At the r²SCAN level, Ag2SnGeS4 in Pmn21 shows a theoretical band gap of 1.77 eV.
According to r²SCAN, Zr2WSi2 in P4/mbm has a permittivity at 633 nm (ε1) of 3.9 and a permittivity at 633 nm (ε2) of 20.
At the r²SCAN+rVV10 level, rhombohedral Ga2O3(0001) deposited on SeO2(100) shows a work of separation of 0.438 J/m², a shortest distance across of 1.99 Å and an interface dipole of 1.44 eV.
According to r²SCAN, SrAg3Al3 in P21/m has a nearest neighbours (Ag–Al) of 2.54 Å and a nearest neighbours (Sr–Al) of 3.24 Å.
According to HSE06, a N-for-Se substitution in CdZn3Se4 in P-43m has a transition level above valence band (0/-1) of 0.11 eV and a transition level below conduction band (0/-1) of 1.99 eV.
According to PBEsol, K2CdZrO4 in I-4 has a bulk modulus of 39 GPa.
According to r²SCAN, Pb3GeO4 in I-43m has a net moment of 0.00 μB per atom.
According to r²SCAN, Al substituting for In in Sc10In3Te3 in P-62m (1 in 6) has a density of states within about 0.4 eV of the Fermi level of 0.778 states/eV per atom.
According to r²SCAN, RbVO(P2O7) in P21/c has a distance to the next valence band of 0.00 eV.
According to r²SCAN+rVV10, La6Te3SeS2 in C2/m has an absorption of a small sphere in water (400 to 700 nm) of 22 μm²/μm³ and an absorption of a small sphere in water (700 to 1350 nm) of 15 μm²/μm³.
At the OFR2 level, Zr2NbCo2 in Immm (+3.6% (001) biaxial strain) shows a density of states within about 0.2 eV of the Fermi level of 0.886 states/eV per atom.
According to r²SCAN, Ti4ZnAlO2 in P-6m2 has a states at the Fermi level per eV per atom of its element (Ti 3d) of 0.63, a states at the Fermi level per eV per atom of its element (Zn 3d) of 0.015, a states at the Fermi level per eV per atom of its element (Al 3p) of 0.044 and a states at the Fermi level per eV per atom of its element (O 2p) of 0.062.
At the r²SCAN level, Lu6TaO12 in R-3 (-2% (0001) biaxial strain) shows a density of states within about 0.4 eV of the Fermi level of 0.433 states/eV per atom, an energy relative to the unstrained cell of 12.46 meV/atom and a mean in-plane stress, positive in tension of -7.593 GPa.
According to PBEsol, MnWPt10 in C2/m (remark: not the ground state) has a longitudinal speed of sound in a polycrystal of 4.465 km/s, a transverse speed of sound in a polycrystal of 2.178 km/s and an elastic Debye temperature of 296.1 K.
At the r²SCAN level, RbY3F10 in P63mc shows an electron mass (in the ab plane) of 1.2 m_e and an electron mass (along c) of 1.3 m_e.
According to HSE06, interstitial H in CdGeAsP in I212121 has a transition level above valence band (+1/0) of 1.05 eV and a transition level below conduction band (+1/0) of 0.00 eV.
At the r²SCAN+rVV10 level, Sn2OBr2 in C2/m shows a hole mass (along b) of 0.19 m_e, a hole mass (at 16° from c) of 1.8 m_e and a hole mass (at 16° from the normal to the bc plane) of 10 m_e.
According to HSE06, NaTlHg2Cl8 in P-1 has a theoretical band gap of 2.83 eV.
According to r²SCAN, Ti10CoAs5 in I422 has an electrons per atom (filled shells, Ti 3d) of 3.0, a band centre from the Fermi level (filled shells, Ti 3d) of -1.65 eV, an electrons per atom (filled shells, Co 3d) of 7.8, a band centre from the Fermi level (filled shells, Co 3d) of -2.29 eV, an electrons per atom (filled shells, As 4s) of 1.5 and a band centre from the Fermi level (filled shells, As 4s) of -12.11 eV.
According to TASK, HfZrS4 in C2/c has an onset of strong absorption (10 per μm) of 2.676 eV, a reflectance at 589 nm of 24.68 %, a refractive index at 589 nm of 2.974, an extinction coefficient at 589 nm of 0.000, a refractive index at 193 nm of 2.438 and an extinction coefficient at 193 nm of 1.672.
At the r²SCAN+rVV10 with HSE06 band edges level, the KCl(100)/BaTe(100) interface shows a valence offset (film less substrate) of -3.12 eV and a conduction offset (film less substrate) of 1.43 eV.
At the r²SCAN + SOC level, SnGe2Si in I-42d (remark: The undoped crystal's own electrons and holes change the coefficient by 10 μV/K or more up to 10¹⁸ per cm³ at 600 K and up to 10¹⁹ at 900 K, and the second set's often at heavier doping and lower temperature too. Those values, of which some even have their sign reversed, hang on the gap, and on giving electrons and holes the same relaxation time. r2SCAN usually makes a gap too narrow. HSE06 gives these bands a gap of 0.92 eV) shows a undoped Seebeck coefficient with scattering by density of states (300 K) of 164 μV/K, a undoped Seebeck coefficient with scattering by density of states (600 K) of 74 μV/K and a undoped Seebeck coefficient with scattering by density of states (900 K) of 51 μV/K.
According to r²SCAN+rVV10, zinc blende ZnPo has a rms displacement along one axis at 298 K (Zn) of 0.140 Å and a rms displacement along one axis at 298 K (Po) of 0.117 Å.
At the r²SCAN level, Ti4CAs2 in Pbam shows a magnetisation of 0.094 T and a spin polarisation at Fermi level of 1 %.
At the WC level, HfRhNiCu in Pmmm (+0.8% (001) biaxial strain) shows a volume of 13.7 Å³ per atom.
According to HSE06 + SOC, electron carriers in Cs2SiF6 (cesium fluorosilicate) in Fm-3m has a Seebeck coefficient at 900 K (doping 1e+18 per cm³) of -552 μV/K, a Seebeck coefficient at 900 K (doping 1e+19 per cm³) of -355 μV/K and a Seebeck coefficient at 900 K (doping 1e+20 per cm³) of -170 μV/K.
According to r²SCAN, ScHf4Ti in Amm2 ((100) in-plane biaxial strain of +2.4%, no out-of-plane cell relaxation) has a mean distance to the nearest neighbour of 3.092 Å, a shortest distance from Hf to its first shell of neighbours of 3.068 Å and a longest distance from Hf to its first shell of neighbours of 3.330 Å.
At the r²SCAN level, MgZnSi2O6 in C2/c (T = 300 K) shows a median free path (heat carriers) of 34 nm, a median speed (heat carriers) of 3.7 km/s and a median lifetime (heat carriers) of 8.3 ps.
At the r²SCAN level, Sr2Pt2Al3 in C2/m shows an elastic constant (C46) of 4.9 GPa.
According to BEEF-vdW, NaGaAs in C2/m (-2% (001) biaxial strain) has an energy relative to the unstrained cell of 4.685 meV/atom and a mean in-plane stress, positive in tension of -1.450 GPa.
At the r²SCAN with HSE06 band edges level, a F-for-O substitution in pyrochlore yttrium pyrogermanate (48f position, fractional coordinates 0.42, 0.12, 0.12, synthesis conditions most favouring the defect) (remark: further charges may be stable) shows a formation energy with Fermi level at valence band top (charge +1) of -2.51 eV and a formation energy with Fermi level at valence band top (charge -1) of 7.68 eV.
According to HSE06+D3, Ga12PoS11 in P31m has a theoretical band gap with spin-orbit coupling of 1.93 eV, a density of 4.43 g/cm³ and an energy above competing phases of 18 meV/atom.